DFT results

r2SCAN meta-GGA gives orthorhombic CrFeHf [Imma] a magnitude of CQ(Cr) of 10.5 MHz, a highest Cr NQR frequency of 5.27 MHz, a main component Vzz of the EFG tensor at Fe of -3.93 ×10²¹ V/m² and an EFG asymmetry parameter η at the Fe site of 0.45. r2SCAN meta-GGA predicts that monoclinic MoO6Sr2W [P2_1/c] has an AFM ordering temperature (TN) of 430 K, a magnetic transition temperature (MFA) of 549 K, a Curie–Weiss temperature of -181 K, a bandwidth of spin-wave excitations of 302 meV, a maximum spin-wave velocity of 62 km/s and a velocity of the slowest spin waves of 36 km/s.